Simulation summary

According to r²SCAN, CaNi2Al9 in P6/mmm has a volume of the unit cell of 205.9 Å³ and a number of formula units Z of 1.
According to PET-OMat-S (machine-learned potential), La1 Si6 Y2 in P6/mmm has a unit cell volume of 179.9 Å³, a number of atoms in the cell of 9 and a volume per atom of 19.99 Å³.
At the PET-MAD (a learned potential that was trained on r²SCAN), at its own relaxed structure and not DFT's level, geikielite (MgTiO3) in R-3 shows a unit cell volume (hexagonal axes) of 306.6 Å³ and a number of formula units Z of 6.
At the r²SCAN level, Zr3Zn4 in I4/mmm shows a volume of the unit cell of 249.2 Å³ and a number of formula units Z of 2.